Calculated properties

SnHg$_2$ZnS$_4$ [I$\bar{4}$2m] by PBEsol0+SOC => lowest ω$_{opt}$(Γ) (< 0 if imaginary) 27.56 cm-1
TlGaSSe [P6$_3$mc] by vdW-DF3-opt2 => lowest ω$_{opt}$(Γ) (< 0 if imaginary) 14.77 cm-1
TaNb2Mo2Rh [I4mm] by PET-OMAD-S (machine-learned potential) => lowest ω$_{opt}$(Γ) (< 0 if imaginary) 72.13 cm-1
Al4PNSb2 [P-4m2] by PBEsol => lowest ω$_{opt}$(Γ) (< 0 if imaginary) 48.35 cm-1
ScIrGa$_2$ [Cmcm] by HSE06 => lowest ω$_{opt}$(Γ) (< 0 if imaginary) 78.49 cm-1
Pd$_5$ZnSe [P4/mmm] by PET-OMat-S (machine-learned potential) => lowest ω$_{opt}$(Γ) (< 0 if imaginary) 76.92 cm-1
Ba2CaSe3 [P-3m1] by N12 => lowest ω$_{opt}$(Γ) (< 0 if imaginary) 58.05 cm-1, relative permittivity ε$_r$ (electronic contribution, averaged over directions) 5.516, isotropically averaged refractive index n(λ → ∞) 2.349, signed birefringence (n$_ε$ − n$_ω$) 0.016
ZnPbBi$_2$ [I$\bar{4}$2d] by PET-OMat-S (machine-learned potential) => lowest ω$_{opt}$(Γ) (< 0 if imaginary) 25.87 cm-1
Ta$_3$RuCd$_2$ [P4/mmm] by r2SCAN => lowest ω$_{opt}$(Γ) (< 0 if imaginary) 57.67 cm-1
Mg3Mn2HgS6 [P3m1] by MACE-MPA-0 (machine-learned potential) (remark: not the ground state) => lowest ω$_{opt}$(Γ) (< 0 if imaginary) 21.55 cm-1
InSiS$_3$ [P$\bar{3}$1m], -1% biaxial strain in the (0001) plane by PET-MAD-S 1.6+D3(BJ) (machine-learned potential) => lowest ω$_{opt}$(Γ) (< 0 if imaginary) 61.06 cm-1
Cs$_2$ZnGeTe$_4$ [I$\bar{4}$2m] by r2SCAN => lowest ω$_{opt}$(Γ) (< 0 if imaginary) 37.12 cm-1
chalcopyrite MgSiAs2 [I-42d], -3% biaxial strain in the (001) plane by PBEsol => lowest ω$_{opt}$(Γ) (< 0 if imaginary) 64.30 cm-1
GaAlB2N4 [R3m] by PET-OMAD-S (machine-learned potential) => lowest ω$_{opt}$(Γ) (< 0 if imaginary) 117.8 cm-1, directionally averaged lattice thermal conductivity κ$_L$ at room temperature 36.09 W/m-K, 300 K lattice thermal conductivity (LTC) transverse to the c axis 44.40 W/m-K, average lattice thermal conductivity of the isotopically pure crystal at room temperature 37.56 W/m-K
TiAu$_2$Cd [Fm$\bar{3}$m] by PBEsol => lowest ω$_{opt}$(Γ) (< 0 if imaginary) 87.59 cm-1
CoCuSn4 [P4/mmm] by PBEsol => lowest ω$_{opt}$(Γ) (< 0 if imaginary) 64.55 cm-1